Q: What does r²SCAN+rVV10 give for the cesium holmium zinc selenide CsHoZnSe3 (Cmcm)?
A: The constant-volume specific heat capacity at 298 K is 0.241 J/g·K.